First-principles data

[HSE06+SOC] Be2GeN4Si in I-4, hole-type charge carriers: thermopower S with 1e+18 carriers/cm³ at 300 K = 620 μV/K, thermopower S with 1e+19 carriers/cm³ at 300 K = 423 μV/K, thermopower S with 1e+20 carriers/cm³ at 300 K = 236 μV/K, thermopower S with 1e+21 carriers/cm³ at 300 K = 98 μV/K
[HSE06+SOC] elpasolite-type AlF6NaRb2, n-type conduction: thermopower S with 1e+18 carriers/cm³ at 300 K = -402 μV/K, thermopower S with 1e+19 carriers/cm³ at 300 K = -211 μV/K, thermopower S with 1e+20 carriers/cm³ at 300 K = -67 μV/K
[HSE06+SOC] CuGeS7Y3 in P63, hole-type charge carriers: thermopower S with 1e+18 carriers/cm³ at 300 K = 564 μV/K, thermopower S with 1e+19 carriers/cm³ at 300 K = 366 μV/K, thermopower S with 1e+20 carriers/cm³ at 300 K = 179 μV/K, thermopower S with 1e+21 carriers/cm³ at 300 K = 51 μV/K
[r2SCAN+SOC] F4Zr in P21/c, n-type conduction: thermopower S with 1e+18 carriers/cm³ at 300 K = -635 μV/K, thermopower S with 1e+19 carriers/cm³ at 300 K = -438 μV/K, thermopower S with 1e+20 carriers/cm³ at 300 K = -245 μV/K, thermopower S with 1e+21 carriers/cm³ at 300 K = -89 μV/K
[HSE06+SOC] γ-Zn3(PO4)2 in P21/c, electrons: thermopower S with 1e+18 carriers/cm³ at 300 K = -391 μV/K, thermopower S with 1e+19 carriers/cm³ at 300 K = -201 μV/K, thermopower S with 1e+20 carriers/cm³ at 300 K = -61 μV/K
[r2SCAN+SOC] Mg2SeS in R-3m, electrons: thermopower S with 1e+18 carriers/cm³ at 300 K = -448 μV/K, thermopower S with 1e+19 carriers/cm³ at 300 K = -254 μV/K, thermopower S with 1e+20 carriers/cm³ at 300 K = -93 μV/K, thermopower S with 1e+21 carriers/cm³ at 300 K = -23 μV/K
[r2SCAN+SOC] CdGa4As4Se in R3m, electrons: thermopower S with 1e+18 carriers/cm³ at 300 K = -136 μV/K, thermopower S with 1e+19 carriers/cm³ at 300 K = -42 μV/K
[r2SCAN+SOC] Ba2GeS4 in P21/m, n-type conduction: thermopower S with 1e+18 carriers/cm³ at 300 K = -541 μV/K, thermopower S with 1e+19 carriers/cm³ at 300 K = -345 μV/K, thermopower S with 1e+20 carriers/cm³ at 300 K = -164 μV/K, thermopower S with 1e+21 carriers/cm³ at 300 K = -35 μV/K